DFT results

crystal; symmetry; case; theory; remark; result; experiment
eta-carbide Mo₄Ni₂C; -; -; r2SCAN; -; "F_vib(50 K) 46 meV atom⁻¹; F_vib(100 K) 44 meV atom⁻¹; F_vib(200 K) 31 meV atom⁻¹; F_vib(298 K) 8 meV atom⁻¹; F_vib(600 K) -101 meV atom⁻¹; F_vib(1000 K) -304 meV atom⁻¹"; -
Na₃(CO₃)Cl; R3̄c; -; r2SCAN; -; "energy above hull (E_hull) 17 meV atom⁻¹; atomisation energy per atom 4.50 eV atom⁻¹; theoretical density 2.41 g/cm3"; -
WMo₂VTe₈; Pmm2; phosphorus-on-tellurium substitution (P_Te) (site 3 of 4), 1 in 16; BEEF-vdW; -; "average DOS within approximately ±0.4 eV of the Fermi level 0.414 states/eV per atom; spin polarization near E_F -2.88 %; cell spin magnetic moment 0.903 Bohr magnetons; maximum atom-resolved spin moment 0.599 Bohr magnetons"; -
YbCu₂Ge₂; I4/mmm; -; r2SCAN; -; "absorption cross section per unit volume of a small sphere in water from 400 to 700 nm 18 μm²/μm³; absorption cross section per unit volume of a small sphere in water from 700 to 1350 nm 8.8 μm²/μm³"; -
AlB2-type MnB₂; -; palladium-on-manganese substitution (PdMn), 1 in 8; r2SCAN; not the ground state; substitutional energy 2.3 eV; -
ZnO; -; nitrogen–hydrogen defect pair (N_O–Hᵢ); PBE0; N_O–H_i(+4) may not be converged; (+4/+1) charge transition level above the VBM 0.39 eV; -
Pt2Ge3; P63/mmc; -; r2SCAN; -; cell volume per atom 18 A^3/atom; -
RbBa₂Cl₅; Immm; -; r²SCAN+rVV10 shifted to the HSE06 gap; -; "refractive index for 589 nm light polarised parallel to the a-axis 1.67; b-axis refractive index at 589 nm 1.68; RI at 589 nm (along c) 1.69"; -
PN; P2₁3; -; the learned potential PET-MAD, at its own relaxed structure and not DFT's; -; "MLIP-relaxed volume 11.47 A^3/atom; MLFF-predicted E_form after MLFF relaxation 0.028 eV atom⁻¹; formation energy with respect to competing phases, with relaxations and energies from the same ML interatomic potential 353 meV atom⁻¹"; -
RuZn₃/SiGe(100); -; -; r2SCAN; -; interfacial energy γ 0.50 J/m^2; -
Ca₃Rh₂Zn₃; Pnma; -; r2SCAN; -; "⟨q_Bader⟩(Ca) 1.34 e; ⟨q_Bader⟩(Rh) -1.44 e; ⟨q_Bader⟩(Zn) -0.38 e"; -
YMgPt4; F-43m; -; r2SCAN; -; "average volume of yttrium atoms by Bader partitioning 14.5 Å³; average volume of magnesium atoms by Bader partitioning 6.7 Å³; average volume of platinum atoms by Bader partitioning 21.5 Å³"; -
SnSi₅CGe₅; Pmm2; neutral silicon on the tin site (SiSn), 48-atom cell; GFN1-xTB (tight binding); -; average DOS within approximately ±0.4 eV of the Fermi level 0.071 states/eV per atom; -
CaNiAg; Imma; -; PBEsol; -; "lowest zone-center optical phonon frequency (negative if imaginary) 75.43 cm⁻¹; electron-phonon mass enhancement parameter λ 0.170; average distance an electron travels between collisions at 300 K 12.62 nm"; -
MgMoN2; P63/mmc; electrons; HSE06 with spin–orbit coupling; -; "highest power factor normalised by the relaxation time at 300 K 22 ×10¹⁰ W/(m K² s); highest power factor normalised by the relaxation time at 600 K 41 ×10¹⁰ W/(m K² s); highest power factor normalised by the relaxation time at 900 K 61 ×10¹⁰ W/(m K² s)"; -
Si₀.₆₃Al₀.₂₁P₀.₁₆O₁.₉₇₅ glass; -; -; r²SCAN+rVV10; a learned potential made the glass; "density (d) 2.292 g/cm3; modulus of elasticity in tension 62.008 GPa; average cation CN 4.020; mean bond length 1.633 angstrom; ΔE_form -2.887 eV atom⁻¹"; -
CuZn₂AlSe₄; I4̄2m; -; HSE06; -; formation energy -0.8 eV atom⁻¹; -
Pr₂O₂Se; P3̄m1; electrons as charge carriers; r²SCAN with spin–orbit coupling; -; "Seebeck coefficient (1e+18 cm⁻³ doping, 300 K) -493 μV/K; Seebeck coefficient (1e+19 cm⁻³ doping, 300 K) -298 μV/K; Seebeck coefficient (1e+20 cm⁻³ doping, 300 K) -124 μV/K; Seebeck coefficient (1e+21 cm⁻³ doping, 300 K) -31 μV/K"; -
Tl₂Mn₃O₈; C2/m; -; r²SCAN+U; -; formation energy -1.5 eV atom⁻¹; -
GaP; -; -; HSE06; -; theoretical electronic band gap 2.3 eV; band gap 2.26 eV (zinc blende, indirect)
Ti4Pd4Au; I4/mmm; -; r2SCAN; -; theoretical electronic band gap 0.0 eV; -
CsK₂I₃; I4/mmm; -; PBEsol; -; "single-crystal elastic constant C44 2.78 GPa; Poisson's ratio (Hill) 0.297; polycrystalline P-wave velocity 2.294 km/s; S-wave velocity of the polycrystalline material 1.232 km/s; θ_D from elastic constants 112.7 K"; -
Nb₆HI₁₁; Pccn; -; r²SCAN+rVV10; -; "average volume of niobium atoms by Bader partitioning 15.7 Å³; average volume of hydrogen atoms by Bader partitioning 3.3 Å³; average volume of iodine atoms by Bader partitioning 44.6 Å³"; -
Sr₂Ca₂Bi₂S; I4/mmm; -; r²SCAN+rVV10 and r²SCAN; -; "vibrational frequency with the highest IR intensity 403 cm⁻¹; integrated intensity of the strongest infrared absorption band 792 km/mol; total intensity of the IR-active modes 2409 km/mol; largest ω_LO among the polar modes 415 cm⁻¹"; -